According to r2SCAN, Ti6Sn7O26 in P21/c has a net magnetic moment of 0.00 μB per formula unit. At the optB86b-vdW level, As2 Mn2 Sr1 in #164 (remark: in its own antiferromagnetic order) shows a net magnetic moment of 0.00 μB/formula unit. At the PBE+U level, Al1 Li1 O6 V4 in #12 shows a total spin moment per formula unit of 0.00 μB. At the r2SCAN level, Co3 Ni1 in #194 shows a net magnetic moment of 5.99 μB per formula unit.